| Formula | Theory | Remark | Result |
|---|---|---|---|
| hexagonal Cd(0001)/cubic Y2O3(110) junction | r²SCAN+rVV10 | this method failed a lab check: work of separation | separation work 0.747 J/m2 |
| cubic ScPt3(111)/trigonal SrMg2N2(0001) junction | r²SCAN+rVV10 | this method failed a lab check: work of separation | separation work 1.69 J/m2 |
| orthorhombic SrGd2O4(001)/orthorhombic Ca2GeO4(100) junction | r²SCAN+rVV10 | - | separation work 0.98 J/m2; d_min (film–substrate) 2.32 Å; interfacial dipole 1.29 eV |
| tetragonal BiOBr(001)/cubic MgIn2S4(100) junction | r²SCAN+rVV10 | - | separation work 0.187 J/m2; d_min (film–substrate) 3.25 Å; interfacial dipole -0.125 eV |
| hexagonal GaN(10-10)/hexagonal BeO(0001)A junction | r²SCAN+rVV10 | - | separation work 1.53 J/m2; d_min (film–substrate) 1.71 Å; interfacial dipole 1.20 eV |
| tetragonal Nb5Se4(110)/W(100) (Im-3m) junction, fit 2 | r²SCAN+rVV10 | - | separation work 2.63 J/m2; d_min (film–substrate) 2.45 Å; contact potential V_c -0.649 eV |
| tetragonal SrHBr(001)/rhombohedral KTbS2(10-14) junction | r²SCAN+rVV10 | - | separation work 0.50 J/m2; d_min (film–substrate) 2.96 Å; interfacial dipole 0.83 eV |
| cubic TiTc(110)/orthorhombic InBr(010) junction | r²SCAN+rVV10 | this method failed a lab check: work of separation | separation work 1.33 J/m2 |